DFT results

Formula & Space group & System & Method & Remark & net spin moment [μ_B/atom] \\
\hline
Ga2Yb2CaH2 & I4/mmm & - & r²SCAN & - & 0.00 \\
HfSO7Se & Pmn21 & - & r²SCAN & - & 0.00 \\
VF3 & I4132 & - & r²SCAN+U & - & 0.50 \\
Pt5ZnP & P4/mmm & - & r²SCAN & - & 0.00 \\
SnBiBr & P3m1 & - & optB86b-vdW & - & 0.00 \\
Mn4Ba2AsP3 & P4mm & - & r²SCAN & - & 0.00 \\
Hg3BClF3 & Cm & - & r²SCAN+rVV10 & - & 0.00 \\
wurtzite CdO & P63mc & - & HSE & - & 0.00 \\
Ni2USi2 & I4/mmm & - & r²SCAN & - & 0.00 \\
ZnPtRhMn & P4mm & - & r²SCAN & the magnetic order is undecided & 0.00 \\
CrLaS3 & Pnma & - & GGA-PBE & - & 0.00 \\
PdK6Te2 & P-62m & - & r²SCAN+rVV10 & - & 0.00 \\
Tl3Co4F13 & I4/mmm & - & r²SCAN & - & 0.00 \\
VNi6Al & P4/mmm & - & r²SCAN & - & 0.00 \\
Ba2Sb & I-42d & - & r²SCAN+rVV10 & - & 0.00 \\
K2ZnCl4 & P21 & - & GGA-PBE & - & 0.00 \\
Li2NaSb & Fm-3m & - & r²SCANh & - & 0.00 \\
Be2BaN2 & I4/mcm & - & r²SCANh & - & 0.00 \\
AuAgF6 & P42/mcm & - & GGA-PBE & - & 0.00 \\
Na2LiAlF6 & Pna21 & - & r²SCAN+rVV10 & - & 0.00 \\
Zr6O & C2/m & - & r²SCAN & - & 0.00 \\
RuRhAgCu & F-43m & - & DFT-LDA & - & 0.00 \\
AlBeMgCl7 & R3 & - & r²SCAN+rVV10 & - & 0.00 \\
InTlS2-II & R-3m & - & r²SCAN+rVV10 & - & 0.00 \\
Lu2Ba3O5Cl2 & I4/mmm & - & GGA-PBE & - & 0.00 \\
AlPO3 & R-3 & - & r²SCAN+rVV10 & - & 0.00 \\
Os2NiTa & Pnma & - & r²SCAN & - & 0.00 \\
RbKO & F-43m & - & r²SCAN+rVV10 & - & 0.00 \\
GaReMo2W6 & P4/nmm & - & r²SCAN & - & 0.00 \\
2H-CoBaO3 & - & - & r²SCAN+U+rVV10 & the magnetic order is undecided & 0.20 \\
Ba4SbTe2F7 & P3m1 & - & HSE06+D3 & - & 0.00 \\
AlNi & P-6m2 & in the AgAl lattice & GGA-PBEsol & - & 0.00 \\